Simulation summary

GdErAg2S4 in Cmm2 by DFT-HSE06 (remark: 4f levels left out) => theoretical E_gap 2.23 eV
YLu3O6 in R3, no. 146 by DFT-HSE06 => theoretical E_gap 5.97 eV
Sr3CaFe4O12 in Amm2 by DFT-HSE06 => theoretical E_gap 0.00 eV
Cu2Cd0.333Zn0.667GeSe4 in I-42m, no. 121, random solid solution by DFT-HSE06 => theoretical E_gap 0.83 eV
C26H32Cl4N4O2Pt in P-1 by DFT-HSE06 => theoretical E_gap 2.64 eV
MnNa2GeO4 in Pc, no. 7 by DFT-HSE06 => theoretical E_gap 3.30 eV
GaNi2Zr2Sb in I-42d, no. 122 by DFT-HSE06 => theoretical E_gap 0.76 eV
MgV6O15 in P1 by DFT-HSE06 => theoretical E_gap 0.00 eV
FeZnF5 in P-1, no. 2 by DFT-HSE06 => theoretical E_gap 4.60 eV
InTlK2Br4 in P2/m, no. 10 by DFT-HSE06 => theoretical E_gap 3.54 eV
InSn2Bi in I-42d by DFT-HSE06 => theoretical E_gap 0.00 eV
ZnPbO2 in Pmn21, no. 31 by DFT-HSE06 => theoretical E_gap 3.50 eV
ThSF2 in Pmmn, no. 59 by DFT-HSE06 => theoretical E_gap 4.01 eV
Sr2AsBr in R-3m, +3.6% biaxial strain in the (0001) plane, other dimensions held by DFT-HSE06 => theoretical E_gap 2.01 eV
AlInMnS4 in I-4, no. 82 by DFT-HSE06 => theoretical E_gap 3.27 eV
CuPtCo2 in P4mm, no. 99, in the unit cell of Co2NiCu by DFT-HSE06 => theoretical E_gap 0.00 eV
Y2O4 in C2/m, no. 12 by r2SCANh => theoretical E_gap 4.06 eV
ZnCa4Se5 in R-3m, no. 166 by DFT (LDA) => theoretical E_gap 1.79 eV
La2YSi2 in P4/mbm by DFT-r2SCAN => theoretical E_gap 0.00 eV
HgPb2Se2Te in Cm, no. 8 by WC => theoretical E_gap 0.00 eV
chalcopyrite magnesium germanium arsenide by DFT-PBEsol => theoretical E_gap 0.68 eV
Sn6PdSr2 in P-3m1, no. 164 by DFT-r2SCAN => theoretical E_gap 0.00 eV
germania (GeO2) in C2/m, no. 12 by DFT-HSE06 => theoretical E_gap 4.28 eV; vs experiment: GeO2 (rutile, P42/mnm): band gap = 4.6 eV
RaSeF6 in R-3m, no. 166 by DFT-HSE06 => theoretical E_gap 5.59 eV
RhCu2Se4 in P2/m, no. 10 by DFT-HSE06 => theoretical E_gap 0.00 eV
Ir2CaP2 in P3221, no. 154 by r2SCANh => theoretical E_gap 0.82 eV
wurtzite-derived zinc titanium nitride by DFT-HSE06 => theoretical E_gap 3.54 eV
SrCs2Te2O8 in R-3m, no. 166 by DD-RSH-CAM => theoretical E_gap 7.11 eV
VGeO4 in I-4, no. 82 by HISS => theoretical E_gap 4.03 eV
Sn4RhLi in I4/mcm, no. 140 by DFT-r2SCAN => theoretical E_gap 0.00 eV
Bi2ErO4I in P4/mmm, no. 123 by DFT-r2SCAN (remark: 4f levels left out) => theoretical E_gap 1.79 eV
tungsten diarsenide (WAs2) in C2/m, no. 12, (100) biaxial strain, ε∥ = +2.4%, ε⊥ = 0 by DFT-r2SCAN => theoretical E_gap 0.00 eV